Computed values

| Crystal | Symmetry | Method | Longitudinal elastic modulus (AMSET input) [GPa] |
|---|---|---|---|
| Ca3PbSe4 | Pmmm | strained cells' stresses (r2SCAN+rVV10) | 99 |